tetragonal InMgSr2 (space group P4/mmm); r2SCAN meta-GGA; mean Sr Bader volume 23.4 Å3; mean Mg Bader volume 39.4 Å3; mean In Bader volume 51.8 Å3
rhombohedral PuCl3 (plutonium trichloride) (space group R-3); r2SCAN+rVV10; mean Pu Bader volume 20.5 Å3; mean Cl Bader volume 34.3 Å3
orthorhombic Ga3Cu (space group Immm); r2SCAN meta-GGA; mean Cu Bader volume 14.5 Å3; mean Ga Bader volume 17.4 Å3
rhombohedral Cs2TiI6O18 (space group R-3); r2SCAN meta-GGA; mean Cs Bader volume 33.1 Å3; mean Ti Bader volume 6.9 Å3; mean I Bader volume 17.2 Å3; mean O Bader volume 16.0 Å3
CsRbAl2Br8 (space group R-3); r2SCAN+rVV10; mean Cs Bader volume 39.5 Å3; mean Rb Bader volume 30.6 Å3; mean Al Bader volume 5.3 Å3; mean Br Bader volume 43.7 Å3
orthorhombic HfUS4 (space group Imma); r2SCAN+rVV10; mean U Bader volume 19.6 Å3; mean Hf Bader volume 12.2 Å3; mean S Bader volume 30.9 Å3
tetragonal Sn3CaBa (space group P4_2/mmc); r2SCAN meta-GGA; mean Ba Bader volume 30.8 Å3; mean Ca Bader volume 15.6 Å3; mean Sn Bader volume 39.6 Å3
cubic Co21Sc2B6 (space group Fm-3m); r2SCAN meta-GGA; mean Sc Bader volume 9.4 Å3; mean Co Bader volume 10.8 Å3; mean B Bader volume 7.6 Å3
KAg2PSe3S (space group Cm); r2SCAN+rVV10; mean K Bader volume 20.3 Å3; mean Ag Bader volume 23.0 Å3; mean P Bader volume 13.7 Å3; mean Se Bader volume 29.8 Å3; mean S Bader volume 26.9 Å3
Ni2FeAl (space group I4/mmm); r2SCAN meta-GGA; mean Ni Bader volume 14.7 Å3; mean Fe Bader volume 11.1 Å3; mean Al Bader volume 6.0 Å3
orthorhombic Ag2Mg4Ca (space group Cmmm); r2SCAN meta-GGA; mean Ca Bader volume 16.2 Å3; mean Mg Bader volume 14.6 Å3; mean Ag Bader volume 43.7 Å3
orthorhombic K2TeO4 (dipotassium tellurate) (space group Fddd); r2SCAN meta-GGA; mean K Bader volume 20.6 Å3; mean Te Bader volume 13.6 Å3; mean O Bader volume 20.7 Å3